According to the study of doping limits (r²SCAN, against HSE06's band edges), Al2GeS in I-42d has an n-type doping limit below the conduction band minimum of 0.07 eV and a VBM-referenced Fermi energy at the hole-doping limit of 0.33 eV.
According to r2SCAN, Co4Ge in R-3m has a V/N of 11 Å³/atom.
At the HSE06 level, NbPtAl2 in P4/mmm (-1.5% uniaxial strain along [001]) shows a calculated Eg of 0.0 eV.
At the PET-OMAD-S (machine-learned potential) level, PdNiSi4 in R-3m (remark: without LO-TO splitting) shows a highest-frequency Γ mode without LO–TO splitting of 338 cm⁻¹.
At the r²SCAN+rVV10 level, CsLiNd2S4 in Cmcm shows a conduction-band effective mass of 0.58 m_e.
According to HSE06, a Se vacancy (VSe) in cristobalite-like germanium diselenide in I-42d has an E(2+/0) - E_VBM of 0.33 eV, an E_CBM - E(2+/0) of 2.13 eV, an E(0/-) - E_VBM of 1.58 eV, an E_CBM - E(0/-) of 0.88 eV, an E(-/2-) - E_VBM of 1.65 eV and an E_CBM - E(-/2-) of 0.81 eV.
According to PBEsol, zinc-blende beryllium sulphide in F-43m has a κl,avg (300 K) of 184.9 W m⁻¹ K⁻¹ and a mean κ_lat of the monoisotopic crystal at T = 300 K of 204.7 W m⁻¹ K⁻¹.
At the r2SCAN level, Sr2Ca2In2N in I41/amd shows a calculated Eg of 0.0 eV.
At the PBEsol level, In6N2P3Sb in Pm shows a V/N of 23 Å³/atom.
At the r2SCAN level, Ca2Pd5Ga5 in Pmmm shows a NN Pd–Ga separation of 2.55 Å and a NN Ca–Pd separation of 2.92 Å.
According to r2SCAN, TaCoRuGa in F-43m has a Ta-5d N(EF) per eV per Ta atom of 0.35, a Co-3d N(EF) per eV per Co atom of 0.33, a Ru-4d N(EF) per eV per Ru atom of 0.31, a Ga-4s N(EF) per eV per Ga atom of 0.012 and a Ga-4p N(EF) per eV per Ga atom of 0.18.
According to r2SCAN, TiVAu in P4/nmm has a real part ε1 of the complex permittivity for 633 nm light of 11 and an imaginary relative permittivity (2nk) at 633 nm of 26.
At the r²SCAN+rVV10 level, LiPuSbS4 in Imma shows a V/N of 25 Å³/atom.
According to r2SCAN, V2MnGa2 in C2/m has a shortest V–V distance of 2.56 Å, a NN V–Mn separation of 2.59 Å and a NN Mn–Ga separation of 2.60 Å.
At the PBE+D3 level, zircon-type LuVO4 in I41/amd shows an enthalpy of formation of -3.0 eV/atom.
At the SevenNet-0 (machine-learned potential) level, Y3RuAl3Si2 in P-62m shows a V/N of 20 Å³/atom.